First-principles data

amorphous Al-Si-La-O (cation ratio Al:Si:La = 56:30:14)
functional: r2SCAN+rVV10
remark: a learned potential made the glass
density: 3.518 g/cm³
Young's modulus: 102.461 GPa
mean coordination of the cations: 4.717
mean bond length: 1.923 Å
formation energy: -3.216 eV/atom

amorphous Hf59Sr24Si10Zr7 oxide
functional: r2SCAN+rVV10
remark: a learned potential made the glass
density: 7.053 g/cm³
Young's modulus: 95.183 GPa
mean coordination of the cations: 6.050
mean bond length: 2.201 Å
formation energy: -3.570 eV/atom